First-principles data

With SevenNet-l3i5 (machine-learned potential), we obtain for Sc₃Al₂InN₆ in Pmm2, orthorhombic a unit-cell volume of 130.7 Å³ and a number of atoms in the cell of 12.
Calculations on Ag₄AuSnSb₂ in P-4m2, tetragonal with PET-MAD-S 1.6 (machine-learned potential) yield a unit-cell volume of 165.3 Å³, a number of formula units Z of 1 and a volume per atom of 20.66 Å³.
With r2SCAN meta-GGA, we obtain for TlMnTc₂O₈ in C2/m, monoclinic a unit-cell volume of 411.4 Å³ and a number of formula units Z of 2.
Calculations on cubic perovskite PbTiO₃ with GGA-PBE yield a unit-cell volume (5 atoms) of 62.92 Å³.
With GGA-PBEsol, we obtain for SrMg₂Zn₆ in Immm, orthorhombic a unit-cell volume of 356.2 Å³ and a number of formula units Z of 2.
With PET-OMat-S (machine-learned potential), we obtain for orthorhombic perovskite SrMoO₃ in Imma, orthorhombic a unit-cell volume of 265.8 Å³ and a number of atoms in the cell of 20.
Calculations on GdHS in P-6m2 with r2SCAN meta-GGA yield a unit-cell volume of 47.10 Å³, a number of formula units Z of 1 and a volume per atom of 15.70 Å³.
With SevenNet-l3i5 (machine-learned potential), we obtain for MgGe₂Zn₂O₅ in R3m, rhombohedral a unit-cell volume (hexagonal axes) of 419.2 Å³, a number of formula units Z of 3 and a volume per atom of 13.97 Å³.